With rVV10, we obtain for a substitutional Be impurity at the Ga site (BeGa) in h-GaTe (25% Be) a density of states within about 0.4 eV of the Fermi level of 0.249 states/eV per atom.
Calculations on Hg4TeSe2S in I-42m with HSE06+SOC yield a undoped carriers of each sign (300 K) of 9.1e+17 per cm³, a undoped carriers of each sign (600 K) of 3.5e+18 per cm³ and a undoped carriers of each sign (900 K) of 8e+18 per cm³.